compound, space group, theory, result
Sc2FeC2, C2/m, DFT-r2SCAN, unit cell volume 264.9 Å³; number of formula units Z 4
α-VSr₂O₄, #139, DFT-PBEsol, cell volume (14 atoms) 179.3 Å³; volume per atom 12.81 Å³
tetragonal CaAs₂ (calcium arsenide), #98, DFT-r2SCAN, volume of the conventional unit cell (Z = 4) 375.4 Å³; volume per atom 31.28 Å³
tetragonal SrC₂, -, DFT-r2SCAN, unit cell volume (Z = 2) 114.8 Å³